1. ordered PtSSe0.6Te0.4 in P3m1, neutral S antisite on the Pt site (S(Pt)) (site 3 of 5), 45-atom supercell, elemental reference states: r2SCAN+D3(BJ) defect formation energy 2.43 eV
2. CsPbMn2Cl8 in P-3: r2SCAN+U+rVV10 shifted to the HSE06 gap calculated absorption onset relative to the band gap 0.15 eV, photon energy at which the direct absorption coefficient reaches 10 μm⁻¹ 0.93 eV, direct absorption coefficient at 589 nm 9.3 per μm, ideal solar cell efficiency η (thickness L = 0.5 μm, direct absorption) 19.6 %
3. CeCr(BO3)2 in R-3: r2SCAN+U distance to the convex hull 7 meV atom⁻¹, ρ 4.71 g/cm^3
4. La8CoIrPt2 in P2/m: DFT-r2SCAN principal EFG component V_zz at the Co site 5.09 ×10²¹ V/m², EFG asymmetry parameter η at the Co site 0.90, Co quadrupolar coupling magnitude 51.7 MHz, Co NQR frequency ν_NQR (highest line) 10.1 MHz
5. HfIrAl in Pnma: DFT-r2SCAN mean imaginary part of the interband dielectric function from 800 to 2500 nm 36
6. Ra3Y4O9 in R32: DFT-r2SCAN distance to the convex hull 0.0 meV atom⁻¹, cohesive energy 6.30 eV atom⁻¹, ρ 6.97 g/cm^3, ΔE_f with SOC -3.401 eV atom⁻¹
7. La2MgFe2 in Cmmm: DFT-r2SCAN absorption cross section per unit volume of a small sphere in water from 400 to 700 nm 19 μm²/μm³, absorption cross section per unit volume of a small sphere in water from 700 to 1350 nm 5.1 μm²/μm³
8. Sr3Te4O11 in P-1: DFT-r2SCAN calculated band gap 3.62 eV